* SnSb2Te4/SnSe2 vdW heterojunction: r2SCAN+rVV10 with HSE06 band edges (remark: unreliable, as it has next to no gap) electron barrier from the lower sheet into the upper 0.460 eV
* Ni3PtGa4 (space group R3, no. 146): phonons alone in r2SCAN, at 300 K mean free path of electrons at 300 K in r2SCAN 10.2 nm
* ordered Sc0.4In0.4Al0.2N (space group R3m, no. 160): PET-OMAD-S+D3(BJ) (machine-learned potential) lowest optical phonon at the zone centre (negative if imaginary) 87.62 cm⁻¹, mean lattice thermal conductivity at 300 K 8.758 W/(m K), lattice thermal conductivity across the c axis at 300 K 9.968 W/(m K), lattice thermal conductivity along the c axis at 300 K 6.339 W/(m K), mean lattice thermal conductivity at 300 K with a single isotope of each element 8.765 W/(m K)
* Sr2CoTaO6 (space group Fm-3m, no. 225), calculated at 600 K: r2SCAN+U isochoric heat capacity 3.28 MJ/(m³ K)